crystal; symmetry; method; electron-phonon coupling constant λ (r2SCAN)
TiPt₅Hg₂; P4/mmm; linear response in r²SCAN; 0.19